First-principles data

MgB in #166 was studied in r2SCAN, where its absolute entropy at 298.15 K equals 29.50 J/(mol K).